We ran r2SCAN0 on monoclinic LaAlSe2 (Cm) and found that its median photon energy hν for optical transitions is 5.322 eV.
When CsInBiH (P3m1) (-2% biaxial strain in the (0001) plane) is calculated with DFT-HSE06, the median photon energy hν for optical transitions is 3.631 eV, the strain energy per atom is 5.542 meV per atom and the half-trace of the in-plane stress tensor (compression negative) is -1.224 GPa.
We ran GAM on monoclinic NaZrPO5 (C2/c) (under biaxial strain of +3.6% in the (001) plane) and found that its median photon energy hν for optical transitions is 8.761 eV, its strain energy per atom is 15.01 meV per atom and its half-trace of the in-plane stress tensor (compression negative) is 5.301 GPa.
When rhombohedral Li7TaO6 (R3) is calculated with DFT-r2SCAN, the median photon energy hν for optical transitions is 9.728 eV.
When tetragonal Rb2VSeCl5 (I4mm) is calculated with DFT-PBEsol, the median photon energy hν for optical transitions is 3.001 eV.
When tetragonal HfTi3O8 (P422) is calculated with DFT-r2SCAN, the median photon energy hν for optical transitions is 6.356 eV.
When β-CuCNS (P63mc) is calculated with DFT-r2SCAN, the median photon energy hν for optical transitions is 5.503 eV.
When monoclinic Mg4SnSe3Te2 (Cm) is calculated with DFT-HSE06, the median photon energy hν for optical transitions is 4.427 eV.
When rhombohedral lutetium sesquisulfide (R-3m) is calculated with rev-vdW-DF2, the median photon energy hν for optical transitions is 5.363 eV.
We ran TPSS on zircon-type ScVO4 (I41/amd) and found that its median photon energy hν for optical transitions is 6.593 eV.